Calculated properties

Au(001) on TaN-ended Ta2N(11−21) (ε-Fe2N structure) | r²SCAN+rVV10 | interface separation energy 3.52 J/m2 | effective work of adhesion min(W<sub>sep</sub>, 2γ_metal) 2.79 J/m2 | contact angle 0 deg | metal–substrate distance 2.06 Å
CoF<sub>2</sub>(110) (P4<sub>2</sub>/mnm)/InGaO<sub>3</sub>(10-12) (P6<sub>3</sub>/mmc) | r²SCAN+rVV10 | work of separation per unit area 1.65 J/m2 | minimum distance across the interface d<sub>min</sub> 1.98 Å | interface dipole -0.322 eV
LaRu<sub>2</sub>(100) (Fd-3m)/Hf<sub>3</sub>Te<sub>2</sub>(001) (I4/mmm) | r²SCAN+rVV10 | work of separation per unit area 1.36 J/m2 | minimum distance across the interface d<sub>min</sub> 2.65 Å | contact potential across the interface -0.39 eV
SrZrO<sub>3</sub>(100) (Pm-3m)/ZrSiO<sub>4</sub>(110) (I4<sub>1</sub>/amd) | r²SCAN+rVV10 | work of separation per unit area 1.50 J/m2 | minimum distance across the interface d<sub>min</sub> 2.08 Å | interface dipole -1.79 eV